Simulation summary

Formula  Space group  Method  States at the Fermi level [per eV per atom]
Y2PtAg  Fm-3m  r2SCAN  0.61
Sr₃Co₄Ge₄  I-43m, #217  r2SCAN  0.27